Computed values

Ca4AsCl5 (C2/m) was studied in r²SCAN + spin-orbit coupling, where its spin-splitting energy ΔE (VB) equals 0.00 meV, its valence-band spin-splitting constant equals 0.00 eV Å, its spin splitting Δ_CB equals 0.00 meV and its SOC-induced spin-splitting parameter α (conduction band) equals 0.00 eV Å.
Within r²SCAN + spin-orbit coupling, Ba2GaAsO (P21/m) is found to have a spin-splitting energy ΔE (VB) of 0.00 meV, a valence-band spin-splitting constant of 0.00 eV Å, a spin splitting Δ_CB of 0.00 meV and a SOC-induced spin-splitting parameter α (conduction band) of 0.00 eV Å.
Cs2Mg3Br8 (C2/m) was studied in r²SCAN + spin-orbit coupling, where its spin-splitting energy ΔE (VB) equals 0.00 meV, its valence-band spin-splitting constant equals 0.00 eV Å, its spin splitting Δ_CB equals 0.00 meV and its SOC-induced spin-splitting parameter α (conduction band) equals 0.00 eV Å.
Ba3Al4O9 (P-1) was studied in r²SCAN + spin-orbit coupling, where its spin-splitting energy ΔE (VB) equals 0.00 meV, its valence-band spin-splitting constant equals 0.00 eV Å, its spin splitting Δ_CB equals 0.00 meV and its SOC-induced spin-splitting parameter α (conduction band) equals 0.00 eV Å.
Ba2ZnSbAs (P21/m) was studied in r²SCAN + spin-orbit coupling, where its spin-splitting energy ΔE (VB) equals 0.00 meV, its valence-band spin-splitting constant equals 0.00 eV Å, its spin splitting Δ_CB equals 0.00 meV and its SOC-induced spin-splitting parameter α (conduction band) equals 0.00 eV Å.
Within r²SCAN + spin-orbit coupling, La2CrN4 (Pnma) is found to have a spin-splitting energy ΔE (VB) of 0.00 meV, a valence-band spin-splitting constant of 0.00 eV Å, a spin splitting Δ_CB of 0.00 meV and a SOC-induced spin-splitting parameter α (conduction band) of 0.00 eV Å.
Within r²SCAN + spin-orbit coupling, InRhBr6 (C2) is found to have a spin-splitting energy ΔE (VB) of 7 meV, a spin splitting Δ_CB of 4 meV and a SOC-induced spin-splitting parameter α (conduction band) of 0.05 eV Å.
Within r²SCAN + spin-orbit coupling, CaAg2F8 (P4/mcc) is found to have a spin-splitting energy ΔE (VB) of 0.00 meV, a valence-band spin-splitting constant of 0.00 eV Å, a spin splitting Δ_CB of 0.00 meV and a SOC-induced spin-splitting parameter α (conduction band) of 0.00 eV Å.
Fr3LaBi2O6 (P-3m1) was studied in r²SCAN + spin-orbit coupling, where its spin-splitting energy ΔE (VB) equals 0.00 meV, its valence-band spin-splitting constant equals 0.00 eV Å, its spin splitting Δ_CB equals 0.00 meV and its SOC-induced spin-splitting parameter α (conduction band) equals 0.00 eV Å.
Within r²SCAN + spin-orbit coupling, Cs4AgAuP2 (C2/m) is found to have a spin-splitting energy ΔE (VB) of 0.00 meV, a valence-band spin-splitting constant of 0.00 eV Å, a spin splitting Δ_CB of 0.00 meV and a SOC-induced spin-splitting parameter α (conduction band) of 0.00 eV Å.
CsK2BP2 (C2/c) was studied in r²SCAN + spin-orbit coupling, where its spin-splitting energy ΔE (VB) equals 0.00 meV, its valence-band spin-splitting constant equals 0.00 eV Å, its spin splitting Δ_CB equals 0.00 meV and its SOC-induced spin-splitting parameter α (conduction band) equals 0.00 eV Å.
Within r²SCAN + spin-orbit coupling, LiCaOCl (P63mc) is found to have a spin-splitting energy ΔE (VB) of 0.00 meV and a spin splitting Δ_CB of 0.00 meV.
Within r²SCAN + spin-orbit coupling, Cs3AlTi2O7 (C2/c) is found to have a spin-splitting energy ΔE (VB) of 0.00 meV, a valence-band spin-splitting constant of 0.00 eV Å, a spin splitting Δ_CB of 0.00 meV and a SOC-induced spin-splitting parameter α (conduction band) of 0.00 eV Å.
Within r²SCAN + spin-orbit coupling, Cd6NiO8 (Fm-3m) is found to have a spin-splitting energy ΔE (VB) of 0.00 meV, a valence-band spin-splitting constant of 0.00 eV Å, a spin splitting Δ_CB of 0.00 meV and a SOC-induced spin-splitting parameter α (conduction band) of 0.00 eV Å.
HgCdS2 (I-42d) was studied in r²SCAN + spin-orbit coupling, where its spin-splitting energy ΔE (VB) equals 0.00 meV, its spin splitting Δ_CB equals 0.00 meV and its SOC-induced spin-splitting parameter α (conduction band) equals 0.05 eV Å.
Within r²SCAN + spin-orbit coupling, KAs2 (C2/m) is found to have a spin-splitting energy ΔE (VB) of 0.00 meV, a valence-band spin-splitting constant of 0.00 eV Å, a spin splitting Δ_CB of 0.00 meV and a SOC-induced spin-splitting parameter α (conduction band) of 0.00 eV Å.
C13H8AgF3N4O3S2 (P-1) was studied in r²SCAN + spin-orbit coupling, where its spin-splitting energy ΔE (VB) equals 0.00 meV, its valence-band spin-splitting constant equals 0.00 eV Å, its spin splitting Δ_CB equals 0.00 meV and its SOC-induced spin-splitting parameter α (conduction band) equals 0.00 eV Å.
AcMgIO6 (P312) was studied in r²SCAN + spin-orbit coupling, where its spin-splitting energy ΔE (VB) equals 110 meV and its spin splitting Δ_CB equals 0.00 meV.
La3InS6 (P21212) was studied in r²SCAN + spin-orbit coupling, where its spin-splitting energy ΔE (VB) equals 0.00 meV and its spin splitting Δ_CB equals 0.00 meV.
Within r²SCAN + spin-orbit coupling, LiSr2ScB4O10 (P21/c) is found to have a spin-splitting energy ΔE (VB) of 0.00 meV, a valence-band spin-splitting constant of 0.00 eV Å, a spin splitting Δ_CB of 0.00 meV and a SOC-induced spin-splitting parameter α (conduction band) of 0.00 eV Å.
NaBa4B10O18BrF2 (P21/c) was studied in r²SCAN + spin-orbit coupling, where its spin-splitting energy ΔE (VB) equals 0.00 meV, its valence-band spin-splitting constant equals 0.00 eV Å, its spin splitting Δ_CB equals 0.00 meV and its SOC-induced spin-splitting parameter α (conduction band) equals 0.00 eV Å.
CaHf(AsO4)2 (C2/m) was studied in r²SCAN + spin-orbit coupling, where its spin-splitting energy ΔE (VB) equals 0.00 meV, its valence-band spin-splitting constant equals 0.00 eV Å, its spin splitting Δ_CB equals 0.00 meV and its SOC-induced spin-splitting parameter α (conduction band) equals 0.00 eV Å.
Within r²SCAN + spin-orbit coupling, guanine (P21/c) is found to have a spin-splitting energy ΔE (VB) of 0.00 meV, a valence-band spin-splitting constant of 0.00 eV Å, a spin splitting Δ_CB of 0.00 meV and a SOC-induced spin-splitting parameter α (conduction band) of 0.00 eV Å.
Within r²SCAN + spin-orbit coupling, NaGaP (C2/m) is found to have a spin-splitting energy ΔE (VB) of 0.00 meV, a valence-band spin-splitting constant of 0.00 eV Å, a spin splitting Δ_CB of 0.00 meV and a SOC-induced spin-splitting parameter α (conduction band) of 0.00 eV Å.